Cs2TeO4 in #62 was studied in HSE06, where its calculated E_g (direct) equals 4.92 eV, its calculated band-gap energy (incl. SOC) equals 4.93 eV and its calculated lowest direct energy gap with spin–orbit effects equals 4.93 eV. Within r2SCAN+rVV10, ZnBe2S3 in Fdd2 is found to have a compression modulus of 92 GPa. Tl4I3F in #71 was studied in r2SCAN+rVV10, where its electric field gradient V_zz at Tl equals -2.75 ×10²¹ V/m², its η of the EFG at Tl equals 0.91, its electric field gradient V_zz at F equals -4.10 ×10²¹ V/m² and its η of the EFG at F equals 0.01. Within HSE06 + spin-orbit coupling, holes in CdSiAsP in Cc is found to have a Seebeck coefficient S at T = 600 K and doping concentration 1e+18 cm⁻³ of 550 μV/K, a Seebeck coefficient S at T = 600 K and doping concentration 1e+19 cm⁻³ of 360 μV/K, a Seebeck coefficient S at T = 600 K and doping concentration 1e+20 cm⁻³ of 212 μV/K and a Seebeck coefficient S at T = 600 K and doping concentration 1e+21 cm⁻³ of 115 μV/K. Within r2SCAN, SrLaZnRuO6 in Pc is found to have a Curie–Weiss θ of -98 K. Li4GaRuO6 in #5 was studied in r2SCAN, where its CBM effective mass equals 5.20 m_e. LaCeTaN4 in #63 was studied in HSE06, where its calculated band gap equals 1.19 eV. Within r2SCAN, the CaAs2O6(10-10) surface in #162 (top layer 2 O, then As) is found to have a surface energy of 1.15 J/m². Within r2SCAN+rVV10, Mn2VTe5 in #5 is found to have a calculated band gap of 0.00 eV. Within r2SCAN+rVV10, the Al2Te5(20-1) surface in #12 (top layer Te, then Te and Al, from the bulk band edges) is found to have a surface ionization potential of 4.98 eV. YRh2Ga2 in #129 was studied in HSE06, where its DOS near E_F (about ±0.2 eV) equals 0.398 states/eV per atom. Within HSE06, Nb incorporated on the Zr sublattice in zircon (ZrSiO4) is found to have a (+/0) CTL above the VBM of 3.60 eV and a (+/0) CTL below the CBM of 2.84 eV. BiFeF6 in #148 was studied in r2SCAN+U, where its rigidity modulus equals 18.2 GPa, its Young's modulus (Y) equals 39.0 GPa, its Poisson's ratio ν equals 0.07, its density ρ equals 5.17 g/cm3, its K equals 11.6 GPa and its A^U equals 6.5. Within r2SCAN, Sr2UNpN6 in C2/m is found to have a real part of the dielectric constant at a wavelength of 633 nm of 10 and an optical dielectric constant (imaginary part, 633 nm) of 7.7. Within HSE06 + spin-orbit coupling, mobile electrons in K3ScSi2O7 in #194 is found to have a Seebeck coefficient S at T = 300 K and doping concentration 1e+18 cm⁻³ of -428 μV/K, a Seebeck coefficient S at T = 300 K and doping concentration 1e+19 cm⁻³ of -235 μV/K and a Seebeck coefficient S at T = 300 K and doping concentration 1e+20 cm⁻³ of -86 μV/K. Fe2NiPt3 in #65 was studied in r2SCAN, where its unscreened Drude plasma energy equals 5.89 eV, its minimum unscreened plasma energy over polarizations equals 5.80 eV, its negative of the ratio of the real to the imaginary part of the permittivity at 633 nm equals 0.09, its solar absorptance α_s (opaque) equals 35 %, its visible light transmission (VLT) through a 10 nm film equals 14 % and its mean imaginary part of the interband dielectric function from 800 to 2500 nm equals 33. Within r2SCAN, Fe3Rh4Ga in P4/mmm is found to have a volume of 13.4 Å3/atom. Within mBEEF, KPdO6Br in P312 (remark: doubtful) is found to have a CBM effective mass of 2.33 m_e. Within PBEsol+DMFT, Pd3Au in I4/mmm is found to have a largest persistent d-electron local moment in the paramagnet of 0.115 Bohr magnetons, a largest instantaneous d-shell magnetic moment of 0.695 Bohr magnetons and a quasiparticle mass renormalisation of 1.203. Within r2SCAN, Y4PtAl3 in #25 (ε_biax = -4.5% in the (010) plane, all other strains zero) is found to have a nearest-neighbor distance averaged over all atoms of 2.800 Å, a shortest bond length from Al to its first coordination sphere of 2.659 Å and a maximum first-shell bond length around aluminum of 2.971 Å. Within HSE06, ZnCo3F8 in #21 is found to have a calculated E_g (direct) of 4.96 eV. Ir4Ni2Pd3 in #71 was studied in PBEsol, where its DOS near E_F (about ±0.4 eV) equals 1.470 states/eV per atom and its energy relative to the composition-weighted average of Ir4Ni5 and Ir4Pd5 in their I4/mmm forms equals 28.94 meV per atom. Within r2SCAN+rVV10, BiNiO2F in #9 is found to have a maximum local moment m_max of 1.60 Bohr magnetons, a μ_0M of 0.00 T and an energy of the lowest non-ferromagnetic order relative to the ferromagnetic state of -99 meV per magnetic atom. Ga4SbAsP2 in #31 was studied in r2SCAN+rVV10, where its calculated band gap equals 0.99 eV.